PBE run on YFe₆Co₆ (Immm, no. 71) finished: ρ_calc = 7.88 g/cc, signed distance to the hull of all other phases (positive above) = 13 meV atom⁻¹, cohesive energy (E_coh) = 4.99 eV atom⁻¹, DOS at E_F = 0.97 per eV per atom
PBEsol run on ordered Na₀.₇₅Li₁.₂₅O (P4̄3m, no. 215) finished: ρ_calc = 2.203 g/cc, mean nearest-neighbor separation = 2.135 Å, a = 5.019 Å, avg. distance from Li to its 4 NNs = 2.151 Å, avg. distance from Na to its 4 NNs = 2.215 Å
PBE run on ErScNi₄ (F4̄3m, no. 216) finished: ρ_calc = 8.57 g/cc, DOS at E_F = 0.60 per eV per atom
PBE run on Pd₂SbI₂ (R3m, no. 160) finished: ρ_calc = 6.85 g/cc, signed distance to the hull of all other phases (positive above) = 23 meV atom⁻¹, cohesive energy (E_coh) = 2.89 eV atom⁻¹, DOS at E_F = 0.52 per eV per atom
r2SCAN run on KCuFe2Se4 (P2) finished: ρ_calc = 4.11 g/cc, signed distance to the hull of all other phases (positive above) = 5 meV atom⁻¹, cohesive energy (E_coh) = 3.68 eV atom⁻¹
r2SCAN run on Sr₈Ni (P6̄m2, no. 187) finished: ρ_calc = 2.80 g/cc, cohesive energy (E_coh) = 2.09 eV atom⁻¹, DOS at E_F = 0.82 per eV per atom
r2SCAN run on LaRuPO (P4/nmm, no. 129) finished: ρ_calc = 6.84 g/cc, signed distance to the hull of all other phases (positive above) = -132 meV atom⁻¹, cohesive energy (E_coh) = 6.37 eV atom⁻¹, DOS at E_F = 0.30 per eV per atom
r2SCAN+U run on LiMnMo2O8 (C2/m) finished: ρ_calc = 4.06 g/cc, signed distance to the hull of all other phases (positive above) = 29 meV atom⁻¹
r2SCAN+rVV10 run on half-Heusler ScPtSb finished: ρ_calc = 9.47 g/cc, signed distance to the hull of all other phases (positive above) = -250 meV atom⁻¹, cohesive energy (E_coh) = 5.67 eV atom⁻¹
r2SCAN+rVV10 run on NaBe4P3 (P4/mmm) finished: ρ_calc = 2.16 g/cc, signed distance to the hull of all other phases (positive above) = 35 meV atom⁻¹, cohesive energy (E_coh) = 3.83 eV atom⁻¹
r2SCAN run on tetragonal SrTiO₃ (I4/mcm, no. 140) finished: ρ_calc = 5.11 g/cc, signed distance to the hull of all other phases (positive above) = -47 meV atom⁻¹, cohesive energy (E_coh) = 6.45 eV atom⁻¹ [measured: SrTiO3 (cubic, Pm-3m): density 5.1 g/cm³ (298 K)]
PBE run on FeSnSe₂ (P2₁/m, no. 11) finished: ρ_calc = 4.96 g/cc, signed distance to the hull of all other phases (positive above) = 46 meV atom⁻¹, cohesive energy (E_coh) = 3.66 eV atom⁻¹, DOS at E_F = 0.26 per eV per atom
r2SCAN+U run on MnZrF6 (R-3) finished: ρ_calc = 3.29 g/cc, signed distance to the hull of all other phases (positive above) = 4 meV atom⁻¹ [measured: density 3.18 g/cm³ (hexagonal, LiSbF6 type, X-ray density)]
PBEsol run on Al₃NSb₂ (I4̄m2, no. 119) finished: ρ_calc = 4.500 g/cc, mean nearest-neighbor separation = 2.325 Å, a = 3.940 Å, c-axis length = 16.09 Å, ⟨d⟩ from the N site to its 4 NNs = 2.070 Å
r2SCAN run on ThRu₂Be₃ (P6/mmm, no. 191) finished: ρ_calc = 9.00 g/cc, cohesive energy (E_coh) = 5.21 eV atom⁻¹, DOS at E_F = 0.819 per eV per atom
PBE run on double perovskite Sr2AlTaO6 (Fm-3m) finished: ρ_calc = 6.57 g/cc, signed distance to the hull of all other phases (positive above) = -26 meV atom⁻¹, cohesive energy (E_coh) = 6.41 eV atom⁻¹
r2SCAN run on LiSrCaAu (F4̄3m, no. 216) finished: ρ_calc = 4.98 g/cc, cohesive energy (E_coh) = 2.59 eV atom⁻¹, DOS at E_F = 0.85 per eV per atom
r2SCAN run on Ti5Sn3O (P63/mcm) finished: ρ_calc = 6.78 g/cc, signed distance to the hull of all other phases (positive above) = 13 meV atom⁻¹, cohesive energy (E_coh) = 4.93 eV atom⁻¹, DOS at E_F = 0.61 per eV per atom
r2SCAN+rVV10 run on Rb₃SbBrCl₅ (P1, no. 1), without spin polarization finished: ρ_calc = 3.06 g/cc, cohesive energy (E_coh) = 3.08 eV atom⁻¹
PBE run on BeUN₂ (I4̄2d, no. 122) finished: ρ_calc = 10.48 g/cc, signed distance to the hull of all other phases (positive above) = 422 meV atom⁻¹, cohesive energy (E_coh) = 5.94 eV atom⁻¹, DOS at E_F = 0.72 per eV per atom
r2SCAN run on Li₂Ta₂N₃ (P6₃/mmc, no. 194) finished: ρ_calc = 10.33 g/cc, signed distance to the hull of all other phases (positive above) = 102 meV atom⁻¹, cohesive energy (E_coh) = 5.87 eV atom⁻¹, DOS at E_F = 0.32 per eV per atom
r2SCAN run on Co₃InSnGe (Cmmm, no. 65) finished: ρ_calc = 8.16 g/cc, signed distance to the hull of all other phases (positive above) = 115 meV atom⁻¹, cohesive energy (E_coh) = 3.88 eV atom⁻¹, DOS at E_F = 0.53 per eV per atom
r2SCAN+rVV10 run on Pb₃Ti₂O₇ (Imm2, no. 44) finished: ρ_calc = 8.05 g/cc, signed distance to the hull of all other phases (positive above) = 26 meV atom⁻¹, cohesive energy (E_coh) = 5.61 eV atom⁻¹
r2SCAN run on LiCu₄In (F4̄3m, no. 216) finished: ρ_calc = 7.50 g/cc, signed distance to the hull of all other phases (positive above) = 24 meV atom⁻¹, cohesive energy (E_coh) = 3.36 eV atom⁻¹, DOS at E_F = 0.39 per eV per atom